Q: What does DFT-PBEsol give for Ge3Pb in P-6m2?
A: The volume of the conventional unit cell (8 atoms) is 215.7 Å³.

Task: estimate the revPBE result for zinc-blende BeSe in F-43m.
Answer: volume of the conventional unit cell 141.7 Å³ and number of formula units Z 4